Computed values

crystal & symmetry & method & energy of formation [eV/atom] & experiment \\
\hline
TaAgSe$_3$ & Pnma, orthorhombic & r2SCAN+rVV10 & -0.56 & - \\
Pt$_2$CeSi & Cmcm, orthorhombic & r2SCAN & -1.20 & - \\
AgTl$_2$AsS$_4$ & Fddd, orthorhombic & r2SCAN+rVV10 & -0.26 & - \\
NaAsF$_6$ (sodium hexafluoroarsenate(V)) & Fm-3m, cubic & PBEsol+D3 & -2.28 & - \\
Au$_2$SrO$_4$ & I4$_1$/a, tetragonal & r2SCAN & -1.25 & - \\
V2In7C & R-3m & r2SCAN & -0.14 & - \\
RhRu$_3$ & P-6m2, hexagonal & PET-OMat-S (machine-learned potential) & 0.00 & - \\
AlRhRuW & P4mm, tetragonal & PET-OMat-S (machine-learned potential) & -0.48 & - \\
NiMg$_3$O$_4$ & P4/mmm, tetragonal & r2SCAN+U+rVV10 & -2.60 & - \\
B2NP & P3m1 & PBEsol & -0.34 & - \\
ULi$_4$K$_2$O$_6$ & P-3m1, trigonal & r2SCAN & -2.31 & - \\
In$_2$GaP$_3$ & I-4m2, tetragonal & PBEsol & -0.25 & - \\
CuRhCoMo & I-4m2, tetragonal & PBEsol & 0.06 & - \\
ZrOTe & P4/nmm, tetragonal & r2SCAN & -2.37 & - \\
Mg$_2$LiSi & Fm-3m, cubic & r2SCAN & -0.03 & - \\
Rh$_6$SiAsP & P3m1, trigonal & r2SCAN & -0.71 & - \\
TiVC2 & P4/mmm & r2SCAN & -0.80 & - \\
FeTiO3 & P-1 & r2SCAN+U & -2.50 & FeTiO3 (ilmenite, R-3): formation enthalpy -1233.3 kJ/mol (298 K) \\
SnSrP & P4/nmm, tetragonal & r2SCAN & -0.87 & - \\
CaNb2O4 & Pnnm & PBE & -2.63 & - \\
LiGa2BrCl6 & P1 & r2SCAN+rVV10 & -1.47 & - \\
NaLiMnO2 & P3m1 & r2SCAN & -1.80 & - \\
CsMgIrF6 & Imma & r2SCAN & -2.71 & - \\
rhombohedral NbNaTe2 & R3m & r2SCAN+rVV10 & -0.76 & - \\
NbAgF$_6$ & R-3, rhombohedral & r2SCAN+U & -2.87 & - \\
SnMgO$_2$ & P2$_1$/m, monoclinic & PBEsol & -1.86 & - \\
Ti$_2$HfC$_3$ & P-3m1, trigonal & PBEsol & -0.91 & - \\
Bi2O2(CN2) & Fmmm & r2SCAN & -0.43 & - \\
RhCe & Cmcm, orthorhombic & r2SCAN & -0.80 & - \\
SnBaNa$_2$S$_4$ & I-42d, tetragonal & r2SCAN & -1.41 & - \\
Ba$_2$KNPo & Cmcm, orthorhombic & r2SCAN+rVV10 & -1.04 & - \\
MgGeO$_2$ & R-3m, rhombohedral & SevenNet-0 (machine-learned potential) & -1.57 & - \\